DFT results

Q: What does r2SCAN give for Tl3BiSe3 (R3m)?
A: The net magnetic moment is 0.00 μB per formula unit.

Task: estimate the r2SCAN+rVV10 result for hexagonal MoMnRh6 (#187).
Answer: net magnetic moment 0.00 μB per formula unit

Task: estimate the r2SCAN result for KNaFe2AuO3 (C2).
Answer: net magnetic moment 0.83 μB per formula unit

Task: estimate the r2SCAN result for CoV (Pm-3m).
Answer: net magnetic moment 1.97 μB per formula unit

Task: estimate the r2SCAN+rVV10 result for Ca2SF2 (P-3m1).
Answer: net magnetic moment 0.00 μB per formula unit

Q: What does r2SCAN give for tetragonal LiMg2Ni2Sb2 (#115)?
A: The net magnetic moment is 0.00 μB per formula unit.

Task: estimate the r2SCAN result for rhombohedral Tl2PbNp3O12 (#166).
Answer: net magnetic moment 1.00 μB per formula unit

Q: What does PBEsol give for ErCoZn (Imma) (remark: another spin order may be lower)?
A: The net magnetic moment is 2.89 μB per formula unit.

Q: What does r2SCAN give for tetragonal ThP2 (#129)?
A: The net magnetic moment is 0.00 μB per formula unit.

Task: estimate the r2SCAN+rVV10 result for tetragonal ScPd5Sn (#123).
Answer: net magnetic moment 0.00 μB per formula unit

Q: What does r2SCAN+rVV10 give for K2Li2PaSe4 (C2/m)?
A: The net magnetic moment is 0.00 μB per formula unit.

Task: estimate the r2SCAN+U result for triclinic CrNb3O6 (#1) (remark: the magnetic order is undecided).
Answer: net magnetic moment 0.00 μB per formula unit